PBEsol run on In2GaAl2P5 in I-4m2, no. 119 finished: cell volume V = 444.6 Å³, number of formula units Z = 2, volume per atom = 22.23 Å³